First-principles data

Crystal  Symmetry  Case  Functional  r2SCAN-calculated critical temperature for superconductivity at a hole doping level of 0.1 per atom [K]  Superconducting critical temperature T_c at a hole doping of 0.1 per atom (anisotropic theory, r2SCAN) [K]  λ (r2SCAN, 0.1 holes/atom)  Allen–Dynes log-average phonon frequency (0.1 holes/atom, r2SCAN) [meV]
orthorhombic AgMgGaTe3  C222_1, #20  carriers: holes, per-atom: 0.1  r²SCAN  0.3  0.3  0.41  6.2